* TaIrPtNi [Pmmm]: r2SCAN cell volume V 57.02 Å³, number of formula units Z 1
* monoclinic Br1 H1 O1 Rb2 [P2_1/m]: PBEsol volume of the conventional unit cell 255.6 Å³, number of atoms in the cell 10
* cubic La2 Mg1 Sr1 [Fm-3m]: r²SCAN+SOC unit cell volume 592.7 Å³, number of atoms in the cell 16, volume per atom 37.04 Å³
* triclinic Ir1 Mn1 Ni1 Sn1 V4 [P1]: r2SCAN volume of the conventional unit cell 1146 Å³, number of formula units Z 10, volume per atom 14.32 Å³
* AgYPd2 [P4/mmm]: HSEsol unit cell volume (4 atoms) 71.54 Å³
* CuSbTe2 [R-3m]: PBEsol unit cell volume (hexagonal axes, 12 atoms) 295.0 Å³, volume per atom 24.58 Å³
* monoclinic Ge1 Ni4 Si3 [Pm]: r2SCAN volume of the conventional unit cell 98.00 Å³, number of formula units Z 1
* orthorhombic S5 Ta1 V1 [Pmm2]: r2SCAN (remark: doubtful: it relaxed to a cell whose proportions differ from the given one's by over 8%) volume of the conventional unit cell (Z = 2) 384.3 Å³, volume per atom 27.45 Å³
* NiAs-type cobalt monoantimonide: r²SCAN+rVV10 unit cell volume (Z = 2) 65.40 Å³, volume per atom 16.35 Å³
* monoclinic Mg5 S2 Se1 Te2 [Cm]: PBEsol volume of the conventional unit cell (20 atoms) 542.9 Å³
* LiAg3I4 [I-42m]: PET-MAD-S 1.6 (machine-learned potential) conventional cell volume 557.2 Å³, number of atoms in the cell 16
* rhombohedral Ga2 In3 P7 Tl2 [R3m]: LDA volume of the conventional unit cell (hexagonal axes, 42 atoms) 1003 Å³
* tetragonal In5 Rh1 [I4/mcm]: r2SCAN cell volume 540.7 Å³, number of atoms in the cell 24
* rhombohedral Al4 Cu1 Ir2 [R-3m]: HSE06 cell volume V (hexagonal axes) 306.3 Å³, number of formula units Z 3, volume per atom 14.59 Å³
* Ta4V4GaGe3 [P2/m]: r²SCAN+SOC cell volume V (12 atoms) 180.1 Å³
* Al5InSb6 [P31m]: PET-OMAD-S (machine-learned potential) unit cell volume (Z = 1) 358.7 Å³
* hexagonal Al3 Ga3 In4 N2 O12 [P-6m2]: r2SCAN volume of the unit cell 266.9 Å³, number of formula units Z 1
* rhombohedral Ge2 Sb1 V1 [R3m]: PET-OMAD-S (machine-learned potential) unit cell volume (hexagonal axes, Z = 3) 228.9 Å³
* orthorhombic S4 Sn1 W1 [Imma]: PBEsol unit-cell volume 535.6 Å³, number of atoms in the cell 24
* orthorhombic B4 Cr1 Nb1 [Cmmm]: r2SCAN unit cell volume (24 atoms) 205.9 Å³, volume per atom 8.580 Å³
* tetragonal barium molybdate: PET-OMAD-S (machine-learned potential) unit cell volume 394.9 Å³, number of atoms in the cell 24
* BaAlO3 [Pm-3m]: MACE-MPA-0 (machine-learned potential) unit cell volume 62.15 Å³, number of atoms in the cell 5
* Pt2Cu3 [P-3m1]: r2SCAN unit cell volume (5 atoms) 75.18 Å³
* zincblende gallium(III) nitride: r2SCAN unit cell volume 90.96 Å³, number of atoms in the cell 8
* BaThTe4 [Cmcm]: r²SCAN+rVV10 unit cell volume 888.5 Å³, number of atoms in the cell 24
* rhombohedral In3 Na4 Sb1 Se8 [R-3m]: r²SCAN+rVV10 volume of the conventional unit cell (hexagonal axes, 48 atoms) 1157 Å³
* monoclinic Au3 Cs1 Se2 [C2/m]: r2SCAN volume of the unit cell 378.1 Å³, number of atoms in the cell 12
* hexagonal Eu1 Ge3 V1 [P6_3/mmc]: PBE+U unit cell volume (Z = 2) 195.5 Å³
* orthorhombic Cs2 Ge3 Te8 Zn1 [P2_12_12_1]: r²SCAN+D3 volume of the unit cell (Z = 4) 2039 Å³, volume per atom 36.41 Å³
* hexagonal titanium monocarbide (TiC) [P6_3mc]: PBEsol unit cell volume (Z = 4) 92.20 Å³
* monoclinic Pt1 Ta2 Te6 [C2/m]: LDA unit cell volume 450.3 Å³, number of formula units Z 2
* NbVAu10 [C2/m]: r2SCAN (remark: not the ground state) conventional cell volume (24 atoms) 419.4 Å³